- HSO3F (P212121): r²SCAN+rVV10 Bader partial charge averaged over H sites 0.69 e, Bader partial charge averaged over S sites 4.07 e, Bader partial charge averaged over O sites -1.34 e, Bader partial charge averaged over F sites -0.72 e
- C7H3Cl2NO4 (P-1): r²SCAN+rVV10 Bader partial charge averaged over C sites 0.34 e, Bader partial charge averaged over H sites 0.32 e, Bader partial charge averaged over O sites -0.85 e, Bader partial charge averaged over N sites 0.39 e, Bader partial charge averaged over Cl sites -0.19 e
- Y2IrCu (Fm-3m, cubic): r2SCAN Bader partial charge averaged over Y sites 1.61 e, Bader partial charge averaged over Ir sites -2.29 e, Bader partial charge averaged over Cu sites -0.94 e
- Y2Pt9Sb (P4/mmm, tetragonal): r2SCAN Bader partial charge averaged over Y sites 1.81 e, Bader partial charge averaged over Pt sites -0.52 e, Bader partial charge averaged over Sb sites 1.07 e